Simulation summary

r²SCAN predicts that Hg2P3Cl (C2/c) has a max. phonon frequency of 471 1/cm, an average phonon wavenumber of 198 1/cm, a Debye characteristic temperature from the first moment of the phonon spectrum of 380 K, a widest gap in the phonon density of states of 64 1/cm, a zero-point vibrational energy of 36.8 meV atom⁻¹ and a specific heat at constant volume at 298 K of 0.254 kJ/(kg K).